compound  space group  system  theory  remark  calculated electronic band gap [eV]
Rb2KHgF5  Immm  -  HSE06  -  4.09
orthorhombic BrFOPb2  #67  -  HSE06  -  3.21
monoclinic CsInTe3U  #11  -  HSE06  -  0.00
ThSn2O6  C2/m  -  HSE06  -  4.61
orthorhombic AuCsMgTe2  #67  -  r2SCANh  -  2.99
monoclinic Ba2O6RhRu  #12  -  HSE06  -  1.46
trigonal Ga2SrYZn2  #164  -  HSE06  -  0.00
monoclinic CoMo2W2  #8  -  BEEF-vdW  -  0.00
tetragonal AlCoTi  #107  -1.5% uniaxial deformation along [001]  r2SCAN  -  0.00
cubic CaO4Tm2  #227  -  HSE06  4f levels left out  5.67
MgTi2B6  P6/mmm  -  r2SCAN  -  0.00
orthorhombic AlLaOTe2  #29  -  HSE06  -  1.61
PtAlSbO6  P42nm  -  HSE06  -  3.26
rhombohedral NiPd3Sb6Sn2  #148  -  BEEF-vdW  -  0.00
tetragonal Ga2S4Sb  #87  -  rMS-RPBEl  -  0.00
Cs2KVOF5  I4mm  -  r2SCAN+U  -  2.33